tetragonal LaPtGe$_{2}$Si in I4mm | r²SCAN+SOC | cell volume 195.5 Å³ | number of formula units Z 2
orthorhombic tungsten monoboride | DFT-r2SCAN | volume of the unit cell 82.80 Å³ | number of formula units Z 4
monoclinic Ag$_{3}$GeI$_{2}$F$_{6}$ in C2/m | DFT-r2SCAN | volume of the conventional unit cell 451.9 Å³ | number of formula units Z 2
tetragonal SrRh$_{2}$SiGe in P4/nmm | DFT-HSE06 | cell volume (Z = 2) 178.8 Å³ | volume per atom 17.88 Å³
rocksalt yttrium monosulfide in Fm$\bar{3}$m | PET-OMAD-S (machine-learned potential) | volume of the conventional unit cell (8 atoms) 162.6 Å³
NaLaIn2Cl6 in R3 | PET-MAD-S 1.6 (machine-learned potential) | cell volume (hexagonal axes) 957.6 Å³ | number of formula units Z 3 | volume per atom 31.92 Å³
cubic barium plutonate in Pm$\bar{3}$m | DFT-r2SCAN | volume of the unit cell 84.80 Å³ | number of atoms in the cell 5 | volume per atom 16.96 Å³
Ti3Rh in Cmcm | DFT-PBEsol | unit cell volume (Z = 4) 242.8 Å³
orthorhombic Rb$_{2}$NaInP$_{2}$ in Ibam | DFT-r2SCAN | unit cell volume 702.2 Å³ | number of formula units Z 4
trigonal In$_{3}$Ag$_{2}$Co$_{2}$Sb$_{3}$ in P3m1 | DFT-PBEsol | volume of the conventional unit cell (10 atoms) 206.8 Å³
rhombohedral Mn$_{2}$ScMoO$_{6}$ in R3 | r²SCAN+U | unit cell volume (hexagonal axes) 342.9 Å³ | number of formula units Z 3 | volume per atom 11.43 Å³
C14H23NO2 in P-1 | r²SCAN+rVV10 | conventional cell volume (Z = 2) 576.0 Å³
cubic Mo$_{3}$Pb in Pm$\bar{3}$n | SG4 | cell volume V (Z = 2) 134.3 Å³
monoclinic PbSi$_{7}$ in Pm | DFT-r2SCAN | conventional cell volume (Z = 1) 176.9 Å³ | volume per atom 22.11 Å³
Cs2U3HfO12 in R-3m | DFT-r2SCAN | unit cell volume (hexagonal axes, Z = 3) 1008 Å³
tetragonal Co$_{3}$AgAl$_{4}$ in P4/mmm | PET-MAD-S 1.6 (machine-learned potential) | cell volume V (Z = 1) 100.1 Å³ | volume per atom 12.51 Å³